Simulation summary

tetragonal Li2VCoP2 (P-4m2, no. 115) was studied in r²SCAN (remark: another spin order may be lower), where its net magnetic moment equals 2.18 μB per formula unit.

Li6LuSb3 (R-3m) was studied in r²SCAN+rVV10, where its net moment equals 0.00 μB per formula unit.

Zr3TiVAg (I4/mmm) was studied in LDA, where its magnetic moment equals 0.00 μB/formula unit.

rhombohedral Ni4Be3Si2 (R-3m, no. 166) was studied in GGA-PBEsol, where its total spin moment equals 0.00 μB/formula unit.

Within r²SCAN, Y5As3 (P63/mcm) is found to have a magnetic moment of 0.00 μB per formula unit.

Within r²SCAN+rVV10, CoTa2Se6 (P-1) is found to have a net moment per formula unit of 0.81 μB.

KZrS2 (P63/mmc) was studied in r²SCAN, where its total magnetic moment per formula unit equals 0.00 μB.

Within r²SCAN+rVV10, monoclinic GeSiS3 (C2/m, no. 12) is found to have a net moment per formula unit of 0.00 μB.

Within HSE, rhombohedral NiGeF6 (R-3, no. 148) (remark: other calculations of this phase find no net moment) is found to have a magnetic moment per formula unit of 2.0 μB.

Within r²SCAN, tetragonal InSnPN4 (I-4, no. 82) is found to have a magnetic moment of 0.00 μB/formula unit.

Within HSE, cubic CrFeCoPb (F-43m, no. 216) (remark: another spin order may be lower) is found to have a net moment of 9.23 μB/formula unit.

Fe2NiB (Pnma) was studied in GGA-PBE, where its net moment equals 4.30 μB/formula unit.

Within r²SCAN+rVV10, triclinic MoRe2Se4 (P-1, no. 2) is found to have a net moment of 0.00 μB/formula unit.

orthorhombic (NO2)8(ClF6)(PF6)7 (Cmmm, no. 65) was studied in HSE06+D3, where its magnetic moment equals 0.00 μB/formula unit.

trigonal RbLiCd3S4 (P3m1, no. 156) was studied in r²SCAN, where its net moment equals 0.00 μB/formula unit.

triclinic NiFeO(AsO4) (P-1, no. 2) was studied in HSE, where its magnetic moment equals 0.00 μB/formula unit.

Within r²SCAN, orthorhombic CaLuMn2O6 (Pmc21, no. 26) (remark: another spin order may be lower) is found to have a net moment of 7.0 μB/formula unit.

Within r²SCAN, hexagonal potassium iodate (P63, no. 173) is found to have a net magnetic moment per formula unit of 0.00 μB.

Within LDA, orthorhombic Na3Zn2Bi3 (Cmcm, no. 63) is found to have a total magnetic moment per formula unit of 0.00 μB.

Ti3GeO (Pm-3m) was studied in r²SCAN+SOC (remark: another spin order may be lower), where its total spin moment equals 2.91 μB/formula unit.

Within HSE, cubic Ba2HfSiO6 (Fm-3m, no. 225) is found to have a magnetic moment per formula unit of 0.00 μB.

Within rSCAN, orthorhombic CoFe (Cmmm, no. 65) is found to have a magnetic moment of 4.58 μB/formula unit.

orthorhombic ZrFe6Si6 (Cmmm, no. 65) was studied in GGA-PBE (remark: doubtful), where its total magnetic moment equals 0.00 μB/formula unit.

Within r²SCAN, hexagonal Sc2PdSi3 (P63/mmc, no. 194) is found to have a net moment of 0.00 μB per formula unit.

tetragonal dinickel boride (I4/mcm, no. 140) was studied in r²SCAN, where its net magnetic moment per formula unit equals 0.00 μB.

Within HSE, tetragonal PrBi2O4Br (P4/mmm, no. 123) (remark: other calculations of this phase find no net moment) is found to have a total magnetic moment of 1.93 μB/formula unit.

Within r²SCAN+rVV10, rhombohedral arsenic pentafluoride (R32, no. 155) is found to have a net magnetic moment of 0.00 μB/formula unit.

orthorhombic SrGeOS2 (P212121, no. 19) was studied in r²SCAN+rVV10, where its total magnetic moment equals 0.00 μB/formula unit.

tetragonal Fe4CoTl5 (P4/mmm, no. 123) was studied in N12 (remark: another spin order may be lower), where its total magnetic moment equals 9.54 μB per formula unit.

Within LDA, tetragonal Y16AlSi11 (P-4, no. 81) is found to have a net magnetic moment of 0.00 μB per formula unit.

Within r²SCAN, TbAl3(BO3)4 (R32) (remark: 4f moments left out) is found to have a magnetic moment of 0.00 μB/formula unit.

rhombohedral TbMg6 (R-3m, no. 166) was studied in GGA-PBE (remark: 4f moments left out), where its net magnetic moment equals 0.00 μB/formula unit.